Formula  Space group  Method  Total magnetic moment [μB per formula unit]
Pa3UO8  R-3m  DFT-r2SCAN  5.00